formula  symmetry  theory  result
V3Fe  Fm-3m, #225  r²SCAN  energy above the convex hull 23 meV atom⁻¹; atomisation energy per atom 4.73 eV atom⁻¹; total DOS at the Fermi energy 0.66 per eV per atom; bare linear specific-heat coefficient γb 6.20 mJ/(mol K²); volumetric mass density 6.89 g cm⁻³
CuIn2  Fm-3m, #225  r²SCAN  energy above the convex hull 0.0 meV atom⁻¹; atomisation energy per atom 2.98 eV atom⁻¹; total DOS at the Fermi energy 0.32 per eV per atom; bare linear specific-heat coefficient γb 2.25 mJ/(mol K²); volumetric mass density 7.81 g cm⁻³
Na4Sc3VTe8  R-3m, #166  r2SCAN+rVV10  energy above the convex hull 16 meV atom⁻¹; atomisation energy per atom 3.87 eV atom⁻¹; total DOS at the Fermi energy 0.12 per eV per atom; bare linear specific-heat coefficient γb 4.5 mJ/(mol K²); volumetric mass density 4.84 g cm⁻³; ΔEf with SOC -1.230 eV atom⁻¹
MnRh2As  Immm, #71  r²SCAN  energy above the convex hull 105 meV atom⁻¹; atomisation energy per atom 4.65 eV atom⁻¹; total DOS at the Fermi energy 0.33 per eV per atom; bare linear specific-heat coefficient γb 3.12 mJ/(mol K²); volumetric mass density 9.86 g cm⁻³
Ag3MnCr2Se6  C2/m  r²SCAN  energy above the convex hull 45 meV atom⁻¹; atomisation energy per atom 3.37 eV atom⁻¹; total DOS at the Fermi energy 0.26 per eV per atom; bare linear specific-heat coefficient γb 7.3 mJ/(mol K²); volumetric mass density 6.63 g cm⁻³
CuIr2O6  P321, #150  r2SCAN+U  energy above the convex hull 71 meV atom⁻¹; total DOS at the Fermi energy 0.58 per eV per atom; bare linear specific-heat coefficient γb 12.33 mJ/(mol K²); volumetric mass density 9.93 g cm⁻³; ΔEf with SOC -0.855 eV atom⁻¹
Fe2Sn3  P-4c2, #116  r²SCAN  energy above the convex hull 273 meV atom⁻¹; atomisation energy per atom 3.55 eV atom⁻¹; total DOS at the Fermi energy 0.09 per eV per atom; bare linear specific-heat coefficient γb 1.05 mJ/(mol K²); volumetric mass density 8.16 g cm⁻³; ΔEf with SOC 0.275 eV atom⁻¹
LaCo2Zn5  Immm, #71  r²SCAN  energy above the convex hull 158 meV atom⁻¹; atomisation energy per atom 2.70 eV atom⁻¹; total DOS at the Fermi energy 0.47 per eV per atom; bare linear specific-heat coefficient γb 8.88 mJ/(mol K²); volumetric mass density 7.30 g cm⁻³
Ti3Se  I-4, #82  r²SCAN  energy above the convex hull 0.0 meV atom⁻¹; atomisation energy per atom 4.85 eV atom⁻¹; total DOS at the Fermi energy 0.77 per eV per atom; bare linear specific-heat coefficient γb 7.24 mJ/(mol K²); volumetric mass density 5.69 g cm⁻³
BaLa2Co  P-3m1, #164  r²SCAN  energy above the convex hull 86 meV atom⁻¹; atomisation energy per atom 3.61 eV atom⁻¹; total DOS at the Fermi energy 0.68 per eV per atom; bare linear specific-heat coefficient γb 6.44 mJ/(mol K²); volumetric mass density 5.31 g cm⁻³
Cu8Zn3Si  P1, #1  r²SCAN  energy above the convex hull 27 meV atom⁻¹; atomisation energy per atom 3.42 eV atom⁻¹; total DOS at the Fermi energy 0.26 per eV per atom; bare linear specific-heat coefficient γb 7.3 mJ/(mol K²); volumetric mass density 8.45 g cm⁻³
Hf2TiNi3PdAs4  Pm, #6  r²SCAN  energy above the convex hull 19 meV atom⁻¹; atomisation energy per atom 5.05 eV atom⁻¹; total DOS at the Fermi energy 0.11 per eV per atom; bare linear specific-heat coefficient γb 3.0 mJ/(mol K²); volumetric mass density 9.39 g cm⁻³; ΔEf with SOC -0.781 eV atom⁻¹